Computed values

## Be1 Ga2 O4 (I-42d)
r2SCAN meta-GGA results
mass density: 5.02 g/cm³
decomposition energy ΔE<sub>d</sub> (compound minus competing phases): 43 meV per atom
cohesive energy (E<sub>coh</sub>): 5.28 eV per atom